We ran r²SCAN, for its lowest face on NiCr2Se4 (Fd-3m) and found that its specific surface energy is 0.62 J m⁻² and its work function is 5.52 eV.

When CaEuRh2In4 (Amm2, orthorhombic) is calculated with DFT-r2SCAN, the 5d orbital population per Eu atom (occupied states) is 1.7, the centroid of the occupied Eu 5d PDOS (EF = 0) is -2.89 eV, the 4f orbital population per Eu atom (occupied states) is 6.8, the centroid of the occupied Eu 4f PDOS (EF = 0) is -0.36 eV, the 4d orbital population per Rh atom (occupied states) is 8.6 and the centroid of the occupied Rh 4d PDOS (EF = 0) is -2.08 eV.

When InAl3Sb4 (I-42m) (temperature: 600, bands: hse06, carriers: electrons, doping: 19) is calculated with strained cells' levels (r²SCAN, without spin-orbit coupling), the electron deformation potential is 2.4 eV.

When BaIrSbO6 (P312, trigonal) is calculated with DFT-HSE06, the calculated bandgap energy is 1.65 eV.

When VWSb4 (Cm, monoclinic) is calculated with DFT-HSE06, the density of states within about 0.2 eV of the Fermi energy is 0.264 states/eV per atom.

When interstitial O in brannerite-type ZnV2O6 (C2/m) is calculated with DFT-HSE06 (remark: further charges may be stable), the (2+/0) CTL above the VBM is 1.49 eV, the (2+/0) CTL below the CBM is 2.49 eV, the (0/2−) CTL above the VBM is 2.98 eV and the (0/2−) CTL below the CBM is 1.01 eV.

When F on S's site in Sm2Ti2O5S2 (I4/mmm) is calculated with r²SCAN with HSE06 band edges (remark: 4f levels left out), the (1+/0) CTL below the CBM is 0.01 eV.

We ran r²SCAN shifted to the HSE06 gap on Ba2PdTeO6 (C2/m, monoclinic) and found that its calculated onset energy in excess of the band gap Eg is 0.20 eV, its absorption threshold for vertical transitions at α = 10 μm⁻¹ is 3.68 eV, its direct-transition absorption coefficient α(589 nm) is 0.00 per μm and its maximum theoretical PV efficiency for a 0.5-micrometer-thick absorber (direct absorption only) is 9.2 %.

When NiRhP (P4/nmm) is calculated with DFT-r2SCAN, the dip position in the reflection spectrum is 440 nm and the reflectance at the dip minimum is 45 %.

We ran HSE06 with spin–orbit coupling on holes in ordered Cd0.8Zn0.2Se (R3m, rhombohedral) and found that its maximum power factor divided by relaxation time at 300 K is 4.5 ×10¹⁰ W/(m K² s) and its maximum power factor divided by relaxation time at 600 K is 16 ×10¹⁰ W/(m K² s).

We ran DFT-r2SCAN on TaPdB (Cmcm, orthorhombic) and found that its 5d orbital population per Ta atom (occupied states) is 3.8, its centroid of the occupied Ta 5d PDOS (EF = 0) is -3.59 eV, its 4d orbital population per Pd atom (occupied states) is 9.2, its centroid of the occupied Pd 4d PDOS (EF = 0) is -3.61 eV, its 2p orbital population per B atom (occupied states) is 2.6 and its centroid of the occupied B 2p PDOS (EF = 0) is -5.23 eV.

We ran PET-OMat-S (machine-learned potential) on Y3Au2Cd3 (P-62m, hexagonal) and found that its lowest Γ-point phonon frequency excluding acoustic modes (imaginary reported as negative) is 50.69 cm⁻¹.

We ran DFT-r2SCAN on Cu3AuZn3 (P-1, triclinic) and found that its N(EF) including spin-orbit coupling is 0.28 per eV per atom.

We ran DFT-HSE06 on Ir5Ni (P4/mmm, tetragonal) (-2% biaxial strain parallel to (110)) and found that its calculated bandgap energy is 0.00 eV.

When V2AuAl (I4/mmm, tetragonal) is calculated with DFT-r2SCAN, the ħω_p (intraband, unscreened) is 4.09 eV, the minimum unscreened plasma energy over polarizations is 3.66 eV, the αs (opaque sample) is 47 %, the luminous transmittance of a 10 nm thick film is 18 % and the interband ε2 averaged over 800–2500 nm is 21.

When YScRh2Ga4 (Amm2, orthorhombic) is calculated with DFT-r2SCAN, the bulk resistivity times mean free path along the axis where the product is largest is 14.5 ×10⁻¹⁶ Ω m².